When fergusonite YNbO4 (C2/c) is calculated with DFT-PBEsol, the G_Hill is 68.48 GPa, the VRH-averaged elastic modulus E is 179.0 GPa, the maximum phonon frequency at Γ (simulation cell) is 800.6 cm⁻¹, the Voigt-Reuss-Hill Poisson ratio ν_VRH is 0.307, the speed of sound (longitudinal, polycrystalline) is 6.608 km/s and the speed of sound (shear waves, polycrystal) is 3.485 km/s.